HSE06 predicts that DyFeTeO6 (space group P-31c) (remark: 4f moments left out) has a maximum magnitude of the atomic-sphere moment μ(Fe) of 4.06 μ_B.

r²SCAN+rVV10 predicts that C5H12BaCl2O11P2 (space group C2/m) has an electron effective mass m_e* along the b direction of 1.7 m_e and an electron effective mass m_e* at 2° from a of 9.4 m_e.

HSE06 predicts that a 2D sheet of ZrSnSe4 has a calculated maximum gap around the Fermi energy of 1.581 eV and a calculated E_LUMO − E_HOMO of 1.581 eV.

r2SCAN gives Ba3Sr6Pt (space group R-3m) an on-site magnetic moment m_Ba of 0.12 μ_B.

r2SCAN gives BiMg2ScO6 (space group R3) an energy above hull (E_hull) of 5 meV atom⁻¹, a cohesive energy of the solid of 5.16 eV atom⁻¹, a ρ of 5.74 g cm⁻³ and a DFT+SOC formation energy of -2.440 eV atom⁻¹.

r2SCAN predicts that YAgSi(10-10) surface (space group P-62m) (outermost layer a half-occupied layer of YAgSi, subsurface Ag) has an E_vac − E_F of 3.59 eV.

r2SCAN predicts that LaMg2VN4 (space group Pmn21) has a hole effective mass along the a axis of 0.92 m_e, a m_h* (∥ b) of 3.4 m_e and a hole effective mass along the c axis of 6.5 m_e.

r2SCAN gives the neutral point defect V_Co in FeCo7 (space group Fmmm) (Wyckoff 16j, x = 0.25, y = 0.25, z = 0.13, cobalt-rich growth) a formation energy before relaxation of 1.85 eV and a net magnetic moment change Δμ of -1.4 μ_B.

r2SCAN predicts that WCrSn (space group P4/nmm) has a largest atom-resolved magnetic moment of 2.26 μ_B, a saturation magnetization of 0.00 T, a magnitude of the spin polarization at the Fermi level of 0.00 % and a lowest energy among non-FM spin configurations, referenced to FM of -158 meV per magnetic atom.

r2SCAN predicts that Co2MnSe4 (space group Fd-3m) (T/K = 600) has a frequency ω at which the normalized cumulative κ_L reaches 50% of 52 1/cm and a frequency ω at which the normalized cumulative κ_L reaches 90% of 130 1/cm.

r2SCAN predicts that PKU-5 (Al4B6O15) (remark: without LO-TO splitting) has a highest optical phonon frequency at Γ of 1421 1/cm.

r²SCAN+U predicts that NaDyNiWO6 (space group P21) has a Ni NQCC (absolute value) of 4.10 MHz, a highest Ni NQR frequency of 2.18 MHz, a principal component of the electric field gradient at the tungsten site of 6.48 ×10²¹ V/m² and a η_Q(W) of 0.74.

r²SCAN+rVV10 gives Cs2CuPuI6 (space group C2/m) an energy above hull (E_hull) of 29 meV atom⁻¹, a cohesive energy of the solid of 3.14 eV atom⁻¹, a ρ of 5.27 g cm⁻³ and a DFT+SOC formation energy of -1.303 eV atom⁻¹.

Eliashberg theory (on r²SCAN's linear response, with PBEsol's spin-orbit correction) gives Sc3Te4 (space group R3m) a Sommerfeld coefficient γ (r2SCAN, SOC-corrected where applicable) of 7.69 mJ/(mol K²), a superconducting transition temperature from anisotropic Eliashberg theory in r2SCAN, including any correction for spin-orbit coupling of 0.0 K, an electron-phonon interaction constant λ of 0.33, an isotropic Eliashberg T_c of 0.0 K, a r2SCAN λ⟨ω²⟩ with spin-orbit correction where applied of 92 meV² and a logarithmic moment ω_log of the Eliashberg spectral function at the r2SCAN level, after any spin-orbit correction of 13.8 meV.

r2SCAN predicts that SrAlGe (space group P-6m2) has a width of the hyperbolic frequency range of 0.10 eV and a ⟨ε_2^inter⟩ (800–2500 nm) of 8.1.

r2SCAN predicts that Mg6PdSn (space group P4/mmm) has a resistivity–mean free path product along the worst axis of 14.8 ×10⁻¹⁶ Ω m².

r2SCAN gives Mg3Pt2Ga (space group Fd-3m) a density of states at the Fermi level with spin-orbit coupling of 0.33 per eV per atom.

HSE06 gives the point defect Si_O in rutile (titanium dioxide) a photoluminescence linewidth at room temperature for recombination of a valence-band hole with the defect in charge state +3 of 0.66 eV.

r²SCAN+rVV10 gives the cubic TiN(100)/cubic BN(100) interface, fit 2 (remark: this method failed a lab check: work of separation) a work of separation W_sep of 2.73 J m⁻².

SCAN predicts that BaPd2Sb2 (space group I4/mmm) has an average DOS within approximately ±0.2 eV of the Fermi level of 0.404 states/eV per atom.

TASK gives hafnium trisulfide (space group P21/m) (+3% axial strain along [100] at fixed cross-section) a calculated bandgap of 1.90 eV. Experimentally, unstrained HfS3 (ZrSe3 type, P21/m) has an optical gap of 2.8 eV (optical absorption).

r2SCAN gives Ti2V3Co (space group R-3m) an intensity reflection coefficient at 450 nm of 55 %, an intensity reflection coefficient at 550 nm of 61 %, an intensity reflection coefficient at 633 nm of 65 % and an intensity reflection coefficient at 650 nm of 66 %.

r²SCAN+U gives CrNbO4 (space group C2/m) an average phonon frequency of the Cr atoms of 323 1/cm, an average phonon frequency of the Nb atoms of 270 1/cm and an average phonon frequency of the O atoms of 461 1/cm.

GFN1-xTB (tight binding) predicts that Pb3SnSe2Te2 (space group P4/mmm) (+1.5% uniaxial strain along [110], other dimensions held) has an energy difference ΔE with respect to the unstrained lattice of 5.682 meV atom⁻¹ and a uniaxial stress (tension positive) of 4.349 GPa.

LDA gives InGa5Te3Se3 (space group Cm) (remark: doubtful: it includes the strain energy of another functional's geometry) a formation energy from the elements of -0.40 eV atom⁻¹.

r²SCAN + spin-orbit coupling gives hole carriers in Ge2SeS3 (space group Cm) a (S²σ/τ)_max at room temperature of 13 ×10¹⁰ W/(m K² s), a (S²σ/τ)_max at T = 600 K of 25 ×10¹⁰ W/(m K² s) and a (S²σ/τ)_max at T = 900 K of 29 ×10¹⁰ W/(m K² s).

r²SCAN+rVV10 gives La6ZnSb15 (space group Imm2) a volume of 29.9 Å³/atom.

r2SCAN predicts that the (010) surface of PbTi2O6 (space group Pbcn) has a specific surface energy of 1.08 J m⁻².

r²SCAN+U shifted to the HSE06 gap gives NiRhF6 (space group P312) a n_o(589 nm) of 2.06 and a n (E ∥ c, λ = 589 nm) of 2.18.

PBEsol predicts that SrCaNH (space group R3m) has a CBM effective mass of 0.67 m_e.

r2SCAN gives Ni5Ga2Sn (space group I4/mmm) an intensity reflection coefficient at 450 nm of 41 %, an intensity reflection coefficient at 550 nm of 56 %, an intensity reflection coefficient at 633 nm of 61 % and an intensity reflection coefficient at 650 nm of 61 %.

r²SCAN with HSE06 band edges gives the point defect Ga_S in gallium(III) sulfide (space group Imm2) (Wyck. 4d, x/a = 0, y/b = 0.33, z/c = 0.24) (remark: further charges may be stable) an E(1+/1−) - E_VBM of 1.03 eV, an E_CBM - E(1+/1−) of 1.55 eV, an E(1−/2−) - E_VBM of 2.52 eV and an E_CBM - E(1−/2−) of 0.06 eV.